intermetallic Ag8AuIn2 (C2/m, No. 12) was studied in r2SCAN, where its lightness in the CIE L*a*b* color space equals 91, its color coordinate a* equals -2, its CIE 1976 b* coordinate equals 6 and its CIE 1976 a,b chroma equals 6.

N-type carriers in Cu2ZnGeTe2S2 (C2, No. 5) was studied in HSE06+SOC, where its 300 K Seebeck coefficient when doped to 1e+18 carriers per cubic centimeter equals -382 μV/K, its 300 K Seebeck coefficient when doped to 1e+19 carriers per cubic centimeter equals -206 μV/K, its 300 K Seebeck coefficient when doped to 1e+20 carriers per cubic centimeter equals -74 μV/K and its 300 K Seebeck coefficient when doped to 1e+21 carriers per cubic centimeter equals -21 μV/K.

Within HSE06+D3(BJ), HfSn4S4Se6 (P3m1, No. 156) is found to have a lowest photon energy hν with α ≥ 10 μm⁻¹ of 2.499 eV, a reflectance R at λ = 589 nm of 28.99 %, a n at 589 nm of 3.329, an Im(ñ) at 589 nm of 0.108, a n at 193 nm of 2.628 and an Im(ñ) at 193 nm of 2.324.

Within r²SCAN+rVV10, intermetallic Pt2AuBi4 (Fd-3m, No. 227) is found to have an interband ε_2 at 3 eV of 13 and an interband ε_2 at 5 eV of 6.0.

YInGa2 (P4/mmm) was studied in r2SCAN, where its principal component of the electric field gradient at the yttrium site equals -1.84 ×10²¹ V/m², its η_Q(Y) equals 0.00, its principal component of the electric field gradient at the indium site equals 10.6 ×10²¹ V/m², its η_Q(In) equals 0.00, its In quadrupolar coupling magnitude equals 198 MHz and its highest-frequency In NQR line equals 33.1 MHz.

Within LDA, cesium zinc silver selenide (CsZnAgSe2) (Cmme, No. 67) is found to have an electron effective mass m* of 0.23 m0.

Within r2SCAN, L12 PdCu3 (Pm-3m) (remark: metallic, and in good metals electrons carry most of the heat) is found to have a κ_el at 300 K from the Wiedemann–Franz relation of 270 W m-1 K-1, a ratio of bulk to shear moduli (K/G) of 3.23, a longitudinal wave velocity of 4.89 km/s, a v_t of 2.29 km/s, a mean sound velocity v_m of 2.58 km/s, a Debye temperature θ_D of 332 K and a lower limit of lattice thermal conductivity of 0.98 W m-1 K-1. Experiment gives PdCu3 (disordered fcc (A1), Fm-3m) a Debye temperature of 323 K (calorimetric).

Within r²SCAN0, C15 TaCo2 (remark: in its own antiferromagnetic order) is found to have a net magnetization of 0.00 Bohr magnetons per atom.

Within HSE06, Ga on Si's site next to interstitial C in diamond cubic Si (Fd-3m) (remark: the host may rearrange around Ga_Si–C_i(+1)) is found to have an E_b (E_F at the VBM, > 0 is attractive) of 1.23 eV.

Within r2SCAN, MgPdTeO6 (P321, No. 150) is found to have a computed energy band gap of 1.45 eV.

intermetallic Ba2CuAu6In (C2/m, No. 12) was studied in r2SCAN, where its interband ε_2 at 3 eV equals 7.3 and its interband ε_2 at 5 eV equals 4.8.

Within r2SCAN, a (0 0 1)-oriented surface of barium copper oxide (BaCu3O4) (Cmmm, No. 65) (half a plane of Ba termination above Cu3O4, from the bulk band edges) is found to have a surface electron affinity of 1.46 eV.

yttrium bismuth magnesium oxide (YBiMg2O6) (R3, No. 146) (at T = 300 K) was studied in r2SCAN, where its a-axis lattice thermal conductivity of a single 100 nm grain equals 4.6 W m-1 K-1, its κ_L along b in a single 100 nm grain equals 4.6 W m-1 K-1 and its lattice thermal conductivity along the c axis within a single 100 nm grain equals 4.4 W m-1 K-1.

Within r²SCAN with HSE06 band edges, Ge vacancy in SrCu2GeSe4 (Ama2) (remark: further charges may be stable) is found to have a (-3/-2) thermodynamic transition level above the valence band edge of 1.48 eV and a (-3/-2) thermodynamic transition level below the conduction band edge of 0.22 eV.

Cd3Ga2As2Se2S (Pmn21) was studied in r2SCAN, where its computed minimum direct energy gap equals 0.71 eV.

Mn2Sb2O7 (Fd-3m) was studied in r2SCAN, where its calculated density equals 5.89 g/cm3, its formation energy with respect to competing phases equals 87 meV/atom and its crystal binding energy relative to isolated atoms equals 4.51 eV per atom.

Within PBEsol, intermetallic CeRh2Sn2(1 0 0) surface (P4/nmm, No. 129) (slab thickness = 4.4 Å) is found to have a density of states within about 0.2 eV of the Fermi energy of 0.991 states/eV per atom and a largest local magnetic moment (spin contribution) of 0.000 Bohr magnetons.

intermetallic Mg3Pt2PdGa3 (P-62m, No. 189) was studied in SevenNet-0 (machine-learned potential) (remark: doubtful: it relaxed to a cell whose proportions differ from the given one's by over 8%), where its single-crystal elastic constant C44 equals 27.25 GPa, its ν_H equals 0.411, its longitudinal sound speed in the polycrystalline material equals 3.446 km/s, its polycrystalline transverse sound velocity equals 1.337 km/s and its θ_D from elastic constants equals 175.4 K.

Within r²SCAN+rVV10 with HSE06 band edges, the P21/c SrNb2O6 (010)/P-43m Cu3VSe4 (110) heterointerface is found to have a band offset VBM(SrNb2O6) − VBM(Cu3VSe4) of -3.26 eV and a band offset CBM(SrNb2O6) − CBM(Cu3VSe4) of -0.45 eV.

strontium silver telluride (SrAg2Te2) (C2/c, No. 15) was studied in r²SCAN+rVV10, where its electron effective mass m* equals 0.39 m0.

Within r²SCAN+DMFT at 600 K with a fixed double counting, paramagnetic, YFeBC (Pmc21, No. 26) (double counting: fixed, bands: r2scan, kelvin: 600) is found to have a DMFT-calculated electronic gap of the paramagnet of 0.0 eV, a largest dynamically screened local magnetic moment along a single axis in the paramagnetic phase (DMFT) of 0.90 Bohr magnetons and a largest DMFT instantaneous on-site magnetic moment (z component) of 1.97 Bohr magnetons.

InTaSe2 (P-6m2) was studied in r²SCAN+rVV10, where its ΔH_f equals -0.75 eV per atom.

Within r²SCAN+SOC, n-type carriers in strontium calcium magnesium phosphide (SrCaMgP2) (Cmc21, No. 36) is found to have a 300 K Seebeck coefficient when doped to 1e+18 carriers per cubic centimeter of -401 μV/K, a 300 K Seebeck coefficient when doped to 1e+19 carriers per cubic centimeter of -211 μV/K, a 300 K Seebeck coefficient when doped to 1e+20 carriers per cubic centimeter of -68 μV/K and a 300 K Seebeck coefficient when doped to 1e+21 carriers per cubic centimeter of -29 μV/K.

InSbO4 (indium antimonate) (I41md, No. 109) was studied in r2SCAN, where its density of states effective mass for electrons equals 0.23 m0, its electron effective density of states (Nc) at 300 K equals 2.8e+18 cm⁻³, its energy offset of the second conduction band from the first equals 4.16 eV, its hole effective mass m_p* equals 1.8 m0, its m*_DOS,h equals 1.8 m0 and its effective density of states in the valence band at 300 K equals 5.8e+19 cm⁻³.

Within r²SCAN+rVV10, NaAg3ZrTe4 (P-43m) is found to have a ∂E_g/∂p of -13.1 meV/GPa, a computed dE_g/d ln V of 0.42 eV, a computed direct band gap deformation potential ∂E_g,dir/∂ln V of 0.18 eV and a bulk modulus of elasticity of 32.1 GPa.

Within PET-MAD-S 1.6+D3(BJ) (machine-learned potential), a freestanding sheet of Mo4S5Se2Te (Pm, No. 6) (3 layers thick) is found to have an energy of cleavage of 0.45 J m⁻².

GaAs1−xSbx (x = 0.5625)/InAs1−xSbx (x = 0.0625), pseudomorphic on GaSb(110) was studied in HSE06+SOC, where its band offset CBM(InAs0.9375Sb0.0625) − CBM(GaAs0.4375Sb0.5625) equals -0.271 eV, its band offset VBM(GaAs0.4375Sb0.5625) − VBM(InAs0.9375Sb0.0625) equals 0.417 eV, its computed band gap of GaAs0.4375Sb0.5625 equals 0.0642 eV and its computed band gap of InAs0.9375Sb0.0625 equals 0.209 eV.

Within HSE06+D3(BJ), In2AlGaSe6 (R3m) (+1.5% uniaxial strain along [11-20], other dimensions held) is found to have a computed E_g^dir of 1.371 eV.

Within r2SCAN, intermetallic MgAu2Al (P4/mmm, No. 123) is found to have an ε′(633 nm) of -28 and an imaginary dielectric function ε_2(633 nm) of 24.

Within r2SCAN, calcium hafnium nitride (CaHf2N3) (P-3m1, No. 164) is found to have a width of the transparency window above the lowest plasmon of 0.88 eV, a hyperbolic bandwidth of 0.21 eV, a C* of 32, a CIE L* of 45, a red–green coordinate a* of 32 and a b* component in CIE L*a*b* color space of 3.

MgHfCoRh (F-43m) was studied in r2SCAN, where its unsigned on-site spin magnetic moment (Co, w/ SOC) equals 1.15 Bohr magnetons.

intermetallic Bi2Pd (Pa-3, No. 205) was studied in PBEsol, where its density of states within about 0.4 eV of the Fermi energy equals 0.462 states/eV per atom.